Computed values

Compound; Symmetry; System; Theory; Remark; Result
SiTiPZrOx glass (Si:Ti:P:Zr = 61:18:14:7); -; -; r²SCAN+rVV10; "a learned potential made the glass; this method failed its lab check; its conductivities tend to be low"; "Allen-Feldman thermal conductivity at 300 K 0.802 W/(m K); thermal diffusivity at 300 K 0.444 mm²/s"
ZnAlPSe; R3m; free holes; HSE06+SOC; -; "Seebeck coefficient at 600 K (doping 1e+18 per cm³) 632 μV/K; Seebeck coefficient at 600 K (doping 1e+19 per cm³) 435 μV/K; Seebeck coefficient at 600 K (doping 1e+20 per cm³) 249 μV/K; Seebeck coefficient at 600 K (doping 1e+21 per cm³) 108 μV/K"
Rb3Tb2TmTe6; C2/m; -; r²SCAN+rVV10; 4f levels left out; calculated band gap 1.58 eV
Y2MgMnO6; P21/c; at 300 K; r²SCAN+U; -; "cubic forces at classical thermal displacements percent of harmonic 13; four phonon percent of heat carrying phonons scattering 5; tunnelling percent of conductivity 6"
Cd4SnSiO8; F-43m; -; optB86b-vdW; -; electron effective mass 0.19 m_e
Zr2Fe3Si; P63/mmc; -; r2SCAN meta-GGA; -; bulk modulus 146 GPa
interface of Ge0.8125Si0.1875 with Ge grown on Si0.25Ge0.75(001); -; -; HSE06+SOC; -; "electron barrier from the first layer into the second -0.035 eV; hole barrier from the first layer into the second -0.194 eV; calculated first layer's gap 0.932 eV; calculated second layer's gap 0.704 eV"
Ba2CrS3; Pnma; -; r²SCAN+rVV10; -; "shear modulus 21.5 GPa; Young's modulus 56.0 GPa; Poisson ratio 0.30; density 4.38 g/cm³; hydrostatic bulk modulus 46.5 GPa; universal anisotropy index 0.54"